First-principles data

We ran r2SCAN + spin-orbit coupling on holes in C12H10Br4Hg2N4 in P-1, triclinic (remark: The holes are so heavy that they may hop rather than move in bands, which the calculation assumes) and found that its peak thermoelectric power factor per relaxation time at 300 K is 6.8 ×10¹⁰ W/(m K² s), its peak thermoelectric power factor per relaxation time at 600 K is 9.5 ×10¹⁰ W/(m K² s) and its peak thermoelectric power factor per relaxation time at 900 K is 11 ×10¹⁰ W/(m K² s).
When Ni2Mo3O8 in P63mc, hexagonal is calculated with optB86b-vdW, the magnetic moment per atom is 0.3 μB per atom.
We ran DFT (r2SCAN) on NiRhZnIn in F-43m, cubic and found that its unscreened Drude plasma energy is 5.63 eV, its lowest-energy plasmon is 12.98 eV, its Q_LSP (−ε′/ε″) at 633 nm is 0.25, its solar-weighted absorptance of an optically thick sample is 41 %, its luminous transmittance of a 10 nm thick film is 31 % and its avg. Im ε_inter for λ from 800 to 2500 nm is 20.
We ran DFT (r2SCAN) on AlB2-type U2Ti and found that its spectral reflectance R(λ) at 450 nm is 68 %, its spectral reflectance R(λ) at 550 nm is 67 %, its spectral reflectance R(λ) at 633 nm is 67 % and its spectral reflectance R(λ) at 650 nm is 67 %.